{"compound": "La₂ScGaO₆", "space_group": "Fm3̄m, no. 225", "method": "LAK", "unit cell volume [Å³]": 513.2, "number of atoms in the cell": 40, "volume per atom [Å³]": 12.83}
{"compound": "Ca₃Hf₃Ge₂C₂", "space_group": "P4̄m2, no. 115", "method": "GGA-PBEsol", "unit cell volume (10 atoms) [Å³]": 191.3}
{"compound": "Si4C", "space_group": "C2/m", "method": "GFN1-xTB (tight binding)", "unit cell volume [Å³]": 351.1, "number of formula units Z": 4}
{"compound": "TiSn₂Se₆", "space_group": "C2/m, no. 12", "method": "optB88-vdW", "unit cell volume (18 atoms) [Å³]": 457.5}